Computed values

With DFT (r2SCAN), we obtain for WSc$_6$O$_{12}$ (space group No. 148) a unit-cell volume (hexagonal axes) of 645.2 Å³ and a number of atoms in the cell of 57.

Calculations on Ca2TeCl2 (space group R-3m) with HSE06+D3 yield a unit-cell volume (hexagonal axes) of 423.6 Å³ and a number of atoms in the cell of 15.

Calculations on ZnLa$_2$SrO$_5$ (space group No. 90) with DFT (r2SCAN) yield a unit-cell volume of 541.1 Å³, a number of atoms in the cell of 36 and a volume per atom of 15.03 Å³.

Calculations on Ga$_2$ZnSc$_3$ (space group No. 164) with DFT (r2SCAN) yield a unit-cell volume (12 atoms) of 222.2 Å³.